First-principles data

compound & space group & system & functional & remark & result \\
\hline
BaGeF$_{6}$ & R$\bar{3}$m & - & r²SCAN shifted to the HSE06 gap & - & refractive index at long wavelengths 1.48; electronic permittivity 2.18; refractive index at 589 nm 1.48; birefringence at long wavelengths 0.005; birefringence at 589 nm 0.006; Abbe number 100 \\
rock-salt MnN & - & neutral Mn vacancy, Mn-rich conditions & DFT-r2SCAN & - & unrelaxed formation energy 3.17 eV; change of net moment 4.7 μB \\
Sr$_{2}$Zr$_{3}$O$_{8}$ & C2/m & Al substituting for Zr, Wyck. 2a, frac. coords. 0 0 0 & r²SCAN with HSE06 band edges & further charges may be stable & emission width at 300 K (electron capture at charge 0) 0.76 eV \\
Ni$_{6}$RuPt & P4/mmm & - & DFT-r2SCAN & - & states at the Fermi level 1.04 per eV per atom \\
Hf$_{6}$MoSi & Pm$\bar{3}$ & - & DFT (LDA) & - & volume 18.6 Å³ per atom \\
TmAgTe2 & P-421m & absolute temperature 300 K & r²SCAN+rVV10 & - & frequency below which heat is carried in 100 nm grains (50%) 32 cm-1; frequency below which heat is carried in 100 nm grains (90%) 89 cm-1 \\
NaPu(HF2)2F2 & No. 14 & - & r²SCAN+U & - & formation energy -2.92 eV per atom \\
InBi & Cmce & neutral interstitial In, supercell size: 32 atoms & DFT-r2SCAN & - & density of states within about 0.4 eV of the Fermi level 0.481 states/eV per atom \\